Computed values

formula  space group  case  functional  result
BiSbTe3  P2/m  calculated at 300 K  r²SCAN+rVV10  median speed of heat-carrying phonons along the lowest-κ direction 0.71 km/s; median phonon lifetime (heat-carrying modes, minimum-κ direction) 45 ps
Y2Mg3Zn2  C2/m  -  DFT (r2SCAN)  single-crystal elastic constant C44 48.7 GPa; single-crystal elastic constant C55 19.8 GPa; single-crystal elastic constant C66 31.8 GPa; single-crystal elastic constant C15 6.3 GPa; single-crystal elastic constant C25 1.8 GPa; single-crystal elastic constant C35 -11.5 GPa
Gd2EuO4  Fd-3m  -  DFT (r2SCAN)  EFG tensor eigenvalue V_zz for Eu 0.036 ×10²¹ V/m²; Eu quadrupolar asymmetry parameter η_Q 0.61; magnitude of C_Q(Eu) 0.778 MHz; highest pure quadrupole resonance frequency of europium 0.219 MHz; EFG tensor eigenvalue V_zz for Gd -14.5 ×10²¹ V/m²; Gd quadrupolar asymmetry parameter η_Q 0.00
Ir7Ti  Fm-3m  -2% biaxial strain parallel to (001)  GFN1-xTB (tight binding)  lowest zone-center optical phonon frequency (negative if imaginary) 83.33 cm^-1